Computed values

When Cu1 Fe1 La2 N1 in P4/mmm is calculated with r²SCAN, the resistivity times mean free path along worst axis is 20.9 ×10⁻¹⁶ Ω m².

We ran r2SCAN+rVV10 on spinel CaY$_2$S$_4$ (at T = 600 K) and found that its median free path (heat carriers) is 28 nm, its median speed (heat carriers) is 2.5 km/s and its median lifetime (heat carriers) is 8.6 ps.

We ran HSE12s on α-AuO$_2$F$_6$ (under 1 GPa) and found that its calculated band gap is 2.7 eV.

We ran r2SCAN with HSE06 band edges on a Co$_\text{In}$ center in Ca3 In2 O12 Si3 in Ia$\bar{3}$d (growth conditions most conducive to defect formation) (remark: further charges may be stable) and found that its formation energy with Fermi level in mid gap is 0.71 eV.

We ran r²SCAN on Cd5 Hg1 S3 Te3 in Cm (+1.6% biaxial strain in (001), no Poisson relaxation) and found that its mean electron mass is 0.09 m_e.

When Co8 Mg7 N8 Zn1 in P$\bar{4}$m2 is calculated with r²SCAN, the bulk modulus is 115 GPa.

When a Li$_\text{Al}$ center in spodumene (LiAlSi$_2$O$_6$) (growth conditions most conducive to defect formation) is calculated with r2SCAN with HSE06 band edges (remark: further charges may be stable), the formation energy with Fermi level in mid gap is 0.12 eV.

When a Sr$_\text{La}$ center in amorphous La$_{18.18}$O$_{63.64}$Si$_{18.18}$ is calculated with HSE06 (remark: this method failed its lab check; a learned potential made the glass), the standard deviation over sites of the transition level above valence band (0/-1) is 0.17 eV.

When B6 K1 in Pm$\bar{3}$m is calculated with BLYP, the lattice constant a is 4.244 Å. Measurements on it find a = 4.232 Å.

When Ga1 Ge2 Ni2 in Pmmn is calculated with r2SCAN+rVV10, the density of states within about 0.2 eV of the Fermi level is 0.303 states/eV per atom.

When Au3P11 in Cm is calculated with r2SCAN + SOC (remark: The undoped crystal's own electrons and holes change the coefficient by 10 μV/K or more up to 10¹⁸ per cm³ at 900 K, and the second set's often at heavier doping and lower temperature too. Those values hang on the gap, and on giving electrons and holes the same relaxation time. r2SCAN usually makes a gap too narrow. HSE06 gives these bands a gap of 1.06 eV), the undoped conductivity over relaxation time (600 K) is 0.0094 ×10¹⁸ per Ω m s and the undoped conductivity over relaxation time (900 K) is 0.14 ×10¹⁸ per Ω m s.

We ran r²SCAN on LaCuSnS3 in P21/m (remark: doubtful: it relaxed to a cell whose proportions differ from the given one's by over 8%) and found that its volume is 25 Å³/atom.